DFT results

LDA+SOC gives Hf3SSe4Te (P3m1) (+1% strain along the [11-20] axis, no transverse cell relaxation) a DOS within ~0.2 eV of E_F of 0.190 states/eV per atom.
r2SCAN predicts that a (110) film of MgTiZn2 (about 9 Å thick, with Ag for the outermost Mg) (remark: doubtful) has a DOS within ~0.2 eV of E_F of 0.494 states/eV per atom, a spin polarization P close to the Fermi level of 34.86 % and a maximum local spin moment of 1.554 Bohr magnetons.
LDA gives Ir3Li (P4/mmm) (in the Ir3Zn lattice) (remark: doubtful) a DOS within ~0.2 eV of E_F of 0.698 states/eV per atom.
r2SCAN gives MgWRh2 (P4/mmm) a DOS within ~0.2 eV of E_F of 0.570 states/eV per atom, an average Fermi velocity of 5.883 10⁵ m/s, a Voigt–Reuss–Hill shear modulus of 99.83 GPa, an E_VRH of 252.7 GPa, a single-crystal elastic constant C11 of 367.8 GPa and a single-crystal elastic constant C12 of 88.36 GPa.
PBEsol+SOC gives Ti2RuRhCo2Al2 (P-4m2) a DOS within ~0.2 eV of E_F of 0.481 states/eV per atom, a maximum local spin moment of 0.431 Bohr magnetons and a maximum absolute m_orb over all atomic sites of 0.016 Bohr magnetons.
r2SCAN gives LuHfN2 (R-3m) (in the YHfN2 lattice) a DOS within ~0.2 eV of E_F of 0.218 states/eV per atom and an average Fermi velocity of 8.995 10⁵ m/s.
r2SCAN gives Mn3CoNi4 (P4/mmm) a DOS within ~0.2 eV of E_F of 0.503 states/eV per atom, a spin polarization P close to the Fermi level of -44.17 % and a maximum local spin moment of 3.545 Bohr magnetons.
r2SCAN predicts that Ta5Mn4Ni (P4/mmm) has a DOS within ~0.2 eV of E_F of 0.594 states/eV per atom.